Computed values

crystal & symmetry & functional & remark & net moment per formula unit [μB] \\
\hline
Ga$_{16}$Mg$_{8}$Si$_{8}$As$_{31}$P & Cm & r2SCANh & - & 0.00 \\
Rh$_{5}$Sr$_{2}$B$_{4}$ & Fmmm & r²SCAN & - & 0.00 \\
CoVNb$_{2}$P$_{2}$ & Pmc2$_{1}$ & r²SCAN & - & 0.00 \\
Ni$_{4}$S$_{5}$F$_{3}$ & Imm2 & GGA-PBEsol & another spin order may be lower & 3.01 \\
InNi$_{2}$La$_{4}$B$_{6}$ & Cmmm & r²SCAN & - & 0.00 \\
C1b SnPtMn & - & r²SCAN & - & 3.93 \\
Ru$_{2}$TeS$_{3}$ & P2$_{1}$ & r2SCAN+rVV10 & - & 0.00 \\
InPd$_{2}$Ce & P6$_{3}$/mmc & HSE12s & doubtful: the run may have ended in a false, metastable or unconverged electronic or spin state & 0.67 \\
double perovskite CuCs$_{2}$SbCl$_{6}$ & - & r²SCAN & - & 0.00 \\
PdPtCo & P3m1 & GGA-PBE & other calculations of this phase find no net moment & 2.56 \\
MoNb$_{7}$IrTi$_{7}$La$_{8}$O$_{48}$ & P1 & r2SCANh & - & 0.00 \\
K$_{8}$SiTe$_{3}$F$_{6}$ & Pm$\bar{3}$m & HSE & - & 0.00 \\